With DFT (r2SCAN), we obtain for Y7H2O7F5 (R3) a volume of 13 Å³ per atom. With r2SCAN and r2SCAN+rVV10, we obtain for BiIn2Te4 (P4/nnc) an electronic permittivity of 10.5, an ionic permittivity of 9.21, a refractive index of 3.23, a birefringence of 0.108, a reflectance below the gap of 0.278 and an electronic polarisability of 45.8 Å³ per formula unit.